Computed values

Compound, Symmetry, Method, Result
Co1 Cu1 Ga2 Ir2 Ti2, P4̄m2, PBEsol, cell volume 108.0 Å³; number of atoms in the cell 8
Li2 Mg1 Mn3 O8, R3̄m, PET-OMat-S (machine-learned potential), "cell volume (hexagonal axes, 42 atoms) 431.9 Å³; volume per atom 10.28 Å³"
ZrBe2, P63/mmc, r²SCAN, cell volume (Z = 2) 81.84 Å³
Cd3 S1 Te2, P31m, r²SCAN, cell volume 379.4 Å³; number of atoms in the cell 12
T′-lanthanum copper oxide, -, PET-OMat-S (machine-learned potential), cell volume (14 atoms) 203.9 Å³; volume per atom 14.57 Å³
Al1 Mo3 Nb3 Ni1, Pmm2, PET-OMat-S (machine-learned potential), cell volume 128.3 Å³; number of formula units Z 1; volume per atom 16.03 Å³
Ba1 Ta3 Zn5, P6mm, r²SCAN, cell volume (63 atoms) 1189 Å³
Zr4NiGa, I422, r²SCAN, cell volume 231.5 Å³; number of atoms in the cell 12; volume per atom 19.29 Å³